First-principles data

When AgAuTi2 in Pmm2 is calculated with MACE-MPA-0 (machine-learned potential), the volume of the unit cell (Z = 1) is 68.26 Å³.

When In2SiS5 in C2/m is calculated with r2SCAN+rVV10, the volume of the unit cell (64 atoms) is 1507 Å³.

We ran HSE on Dy3O6Y in Ia-3 and found that its volume of the unit cell is 1188 Å³ and its number of formula units Z is 8.

We ran GGA-PBEsol on Fe3S4 in Fd-3m and found that its volume of the unit cell (56 atoms) is 794.5 Å³.

We ran r²SCAN on Be2F8K2Sn in R-3m and found that its volume of the unit cell (hexagonal axes, Z = 3) is 510.5 Å³.

We ran GGA-PBE on HfIr3 in Pm-3m and found that its volume of the unit cell (Z = 1) is 62.32 Å³.

We ran MACE-MPA-0 (machine-learned potential) on CuIr in R-3m and found that its volume of the unit cell (hexagonal axes) is 80.30 Å³ and its number of atoms in the cell is 6.

We ran PET-OMat-S (machine-learned potential) on AgCdCuS2Se2Sn in P1 and found that its volume of the unit cell (8 atoms) is 200.8 Å³.

When MgTaOs2 in P4/mmm is calculated with PET-MAD-S 1.6 (machine-learned potential), the volume of the unit cell is 62.15 Å³ and the number of formula units Z is 1.

We ran RPBE on Ga3Sc5 in P63/mcm and found that its volume of the unit cell (Z = 2) is 349.8 Å³.

When TaGe2 (tantalum digermanide) in P4/nmm is calculated with PET-OMat-S (machine-learned potential), the volume of the unit cell (6 atoms) is 103.7 Å³ and the volume per atom is 17.29 Å³.

We ran GGA-PBEsol on B1 vanadium carbide and found that its volume of the unit cell (Z = 4) is 70.53 Å³.

When Cd3Cl3P in Pm is calculated with r²SCAN, the volume of the unit cell (7 atoms) is 212.6 Å³ and the volume per atom is 30.37 Å³.

When O6RuSrTe in P312 is calculated with GGA-PBEsol, the volume of the unit cell (Z = 1) is 127.1 Å³.

We ran MS2 on AgLaO2 in R-3m and found that its volume of the unit cell (hexagonal axes) is 229.9 Å³, its number of atoms in the cell is 12 and its volume per atom is 19.16 Å³.

When NaSbSe2 in R-3m is calculated with MACE-MPA-0 (machine-learned potential), the volume of the unit cell (hexagonal axes) is 319.9 Å³ and the number of formula units Z is 3.

We ran r²SCAN on LiLaReO5 in C2/c and found that its volume of the unit cell (Z = 4) is 415.4 Å³.

When NbW6 in R-3m is calculated with r²SCAN, the volume of the unit cell (hexagonal axes, Z = 3) is 339.0 Å³.

We ran MACE-MPA-0 (machine-learned potential) on BCo2Fe in Pnma and found that its volume of the unit cell is 152.9 Å³, its number of formula units Z is 4 and its volume per atom is 9.559 Å³.

When Ru2Si3 in P-3m1 is calculated with HSEsol, the volume of the unit cell (Z = 1) is 67.84 Å³.

When NbO6PbSr2 in I4/m is calculated with MACE-MPA-0 (machine-learned potential), the volume of the unit cell (Z = 2) is 305.8 Å³.

When Ir3Pt2Te10Tl3 in C2/m is calculated with r²SCAN, the volume of the unit cell is 1092 Å³ and the number of formula units Z is 2.

We ran rev-vdW-DF2 on SnPbSeTe in R3m and found that its volume of the unit cell (hexagonal axes) is 369.5 Å³, its number of formula units Z is 3 and its volume per atom is 30.79 Å³.

We ran PET-OMat-S (machine-learned potential) on GeLaNi2Sn in I4mm and found that its volume of the unit cell (10 atoms) is 192.8 Å³.

We ran GGA-PBEsol on In2SSe2 in I41md and found that its volume of the unit cell (20 atoms) is 663.3 Å³.

We ran HSE06+D3(BJ) on NbS4W in P-6m2 and found that its volume of the unit cell is 104.4 Å³ and its number of formula units Z is 1.

When Au2MgSrZn2 in P-3m1 is calculated with r²SCAN, the volume of the unit cell is 126.4 Å³ and the number of formula units Z is 1.

When CIn2S in P3m1 is calculated with GGA-PBEsol, the volume of the unit cell (Z = 1) is 81.89 Å³ and the volume per atom is 20.47 Å³.

When AuF4Mg in P21/c is calculated with r²SCAN, the volume of the unit cell is 148.6 Å³ and the number of atoms in the cell is 12.

When NiF3 (nickel trifluoride) in R-3 is calculated with r²SCAN, the volume of the unit cell (hexagonal axes, Z = 6) is 255.1 Å³ and the volume per atom is 10.63 Å³.

We ran r2SCAN+D3 on NaLuS2 in R-3m and found that its volume of the unit cell (hexagonal axes) is 253.4 Å³ and its number of atoms in the cell is 12.

We ran r²SCAN on InI in Cmcm and found that its volume of the unit cell (Z = 4) is 302.7 Å³.